{"formula": "NiAuZn2", "sg": "I4/mmm, no. 139", "xc": "r²SCAN", "average QTAIM atomic volume of Ni [Å^3]": 12.3, "average QTAIM atomic volume of Au [Å^3]": 19.1, "average QTAIM atomic volume of Zn [Å^3]": 11.4}
{"formula": "Y4SbTe7", "sg": "P-4m2", "xc": "r2SCAN+rVV10", "average QTAIM atomic volume of Y [Å^3]": 16.4, "average QTAIM atomic volume of Sb [Å^3]": 30.4, "average QTAIM atomic volume of Te [Å^3]": 35.4}
{"formula": "BiAl2Te4", "sg": "I4/m, no. 87", "xc": "r2SCAN+rVV10", "average QTAIM atomic volume of Bi [Å^3]": 36.6, "average QTAIM atomic volume of Al [Å^3]": 8.2, "average QTAIM atomic volume of Te [Å^3]": 44.6}
{"formula": "C13H9N2O3ReS", "sg": "P-1, no. 2", "xc": "r2SCAN+rVV10", "average QTAIM atomic volume of N [Å^3]": 11.8, "average QTAIM atomic volume of H [Å^3]": 6.3, "average QTAIM atomic volume of Re [Å^3]": 13.8, "average QTAIM atomic volume of C [Å^3]": 10.4, "average QTAIM atomic volume of O [Å^3]": 19.2, "average QTAIM atomic volume of S [Å^3]": 30.4}
{"formula": "Np3O7F", "sg": "Cmmm, no. 65", "xc": "r2SCAN+U", "average QTAIM atomic volume of Np [Å^3]": 15.0, "average QTAIM atomic volume of O [Å^3]": 15.2, "average QTAIM atomic volume of F [Å^3]": 15.8}
{"formula": "Ba4AgInSe6", "sg": "P21/c, no. 14", "xc": "r2SCAN+rVV10", "average QTAIM atomic volume of Ag [Å^3]": 22.4, "average QTAIM atomic volume of Ba [Å^3]": 27.8, "average QTAIM atomic volume of In [Å^3]": 19.5, "average QTAIM atomic volume of Se [Å^3]": 36.3}
{"formula": "NiGeTe", "sg": "P21/c", "xc": "r²SCAN", "average QTAIM atomic volume of Ni [Å^3]": 13.2, "average QTAIM atomic volume of Ge [Å^3]": 17.8, "average QTAIM atomic volume of Te [Å^3]": 26.1}
{"formula": "Hf2ZrC3", "sg": "Pnma, no. 62", "xc": "r²SCAN", "average QTAIM atomic volume of Hf [Å^3]": 11.2, "average QTAIM atomic volume of Zr [Å^3]": 11.2, "average QTAIM atomic volume of C [Å^3]": 14.1}